DFT results

Compound, Symmetry, Method, Calculated band gap [eV]
LaCuSn, P6_3/mmc, HSE, 0.00